Calculated properties

Task: estimate the r²SCAN+D4 result for (PCl4)(Cl2)(Br3) (space group No. 1).
Answer: unit-cell volume (20 atoms) 631.8 Å³ and volume per atom 31.59 Å³

Task: estimate the r²SCAN+U result for Fe3In2GaO9 (space group P63/mcm).
Answer: cell volume V 340.2 Å³ and number of atoms in the cell 30

Task: estimate the HISS+SOC result for Ba3Mg2Zn (space group P4/mmm).
Answer: volume of the unit cell (Z = 1) 238.4 Å³

Q: What does PET-MAD-S 1.6 (machine-learned potential) give for the tin silicide SnSi7 (space group No. 215)?
A: The volume of the unit cell is 174.4 Å³ and the number of formula units Z is 1.